LDA predicts that monoclinic BaBiO3 [C2/m] has an electronic density of states near the Fermi level (within about 0.2 eV) of 0.094 states/eV per atom.
r2SCAN gives CaNbO₄ [P1̄] a wavenumber of the most intense Raman band of 852 cm-1, an integrated intensity of the strongest Raman line as a percentage of the total of 27, a scattering efficiency of the strongest Raman line of 310 ×10⁻⁹ per cm per sr, a total Raman efficiency S_tot of 1100 ×10⁻⁹ per cm per sr and an average electronic permittivity ε_el of 3.76.
r2SCAN+U gives PaMo5O16 [P2] a m_e*[010] of 1.4 m_0, an electron effective mass m_e* at 3° from c of 3.4 m_0 and an electron effective mass at 3° from the normal to the bc plane of 14 m_0.
r2SCAN with HSE06 band edges predicts that N on the O site in beta-gallium oxide (4i position, fractional coordinates 0.5, 0, 0.76) has a zero-phonon transition energy for hole capture by the q = -1 defect of 3.02 eV, a Franck-Condon shift d_FC for capture of a hole by a center of charge -1 of 1.01 eV, a ⟨ħω⟩ (h⁺ capture, initial q = -1) of 57 meV, a lower bound on the electron–phonon coupling strength (Huang–Rhys S) for hole capture at defect charge -1 of 17.8, a classical hole capture barrier (q = -1) of 1.00 eV and a PL peak position for radiative hole capture by the -1 charge state of 2.01 eV.
r2SCAN gives La₁₄MgIn (001) [P4/mmm] (top layer 4 La, then 4 La and 4 La) a work function φ of 2.8 eV.
r2SCAN+rVV10 predicts that As16S17 [P1] has an average volume per atom of 26 Å³ per atom.
r2SCAN predicts that CdIn2SnO6 [R3] (-1.5% uniaxial strain along [1-100]) has a lowest zone-center optical phonon frequency (negative if imaginary) of 106.2 cm-1, an ε_∞ (isotropic average) of 4.416 and a directionally averaged long-wavelength refractive index of 2.101.
r2SCAN with HSE06 band edges gives Ge on the B site in aragonite-type praseodymium borate (Δμ at the growth limit of lowest defect ΔH_f) (remark: further charges may be stable) a charge-state +1 formation energy (E_F at the VB maximum) of -0.54 eV, a charge-state 0 formation energy (E_F at the VB maximum) of 2.94 eV and a charge-state -1 formation energy (E_F at the VB maximum) of 6.32 eV.
r2SCAN+rVV10 predicts that Ca₃BiN [P6₃/mmc] has an average vibrational frequency of the calcium atoms of 193 cm-1, an average vibrational frequency of the bismuth atoms of 63 cm-1 and an average vibrational frequency of the nitrogen atoms of 422 cm-1.
PET-MAD-S 1.6 (machine-learned potential) gives TaTiC [Pmmn] (remark: without LO-TO splitting) a highest Γ-point phonon frequency of 682 cm-1.
r2SCAN gives Zr₂PbSi₃ [Pmmn] a total magnetic moment per atom of 0.0 μ_B/atom.
r2SCAN with HSE06 band edges predicts that C on the O site in β-Cs₂I₄O₁₁ (4e site (0.06, 0.75, 0.72)) has a zero-phonon line (ZPL) for electron capture at q = +1 of 2.43 eV, a relaxation energy E_rel (electron capture, initial charge +1) of 1.24 eV, an average phonon energy for electron capture in charge state +1 of 46 meV, a classical energy barrier to non-radiative electron capture by the defect in charge state +1 of 0.29 eV, a luminescence band maximum for radiative capture of an electron by the defect with charge +1 of 1.20 eV and a full width at half maximum of the emission band at 300 K for electron capture at charge +1 of 0.67 eV.
r2SCAN predicts that Nb₇Ru₆B₈ [P6/m] has a bulk modulus K of 291 GPa.
r2SCAN+D3(BJ) gives Ag on the Zn site (6-fold site) in zinc orthotitanate [P4₃22] (1-in-8 replacement) a total spin moment m_s of the cell of 1 μB and a highest spin moment of any atom of 0.460 μB.
r2SCAN predicts that Y₄ScIr₅ [P4/mmm] has a 4d-projected local density of states at the Fermi level per eV per yttrium atom of 0.14, a 3d-projected local density of states at the Fermi level per eV per scandium atom of 0.14 and a 5d-projected local density of states at the Fermi level per eV per iridium atom of 0.31.
r2SCAN+rVV10 gives Tl₅CmS₄ [C2/m] a magnitude of the Cm spin magnetic moment with spin-orbit coupling of 6.51 μB.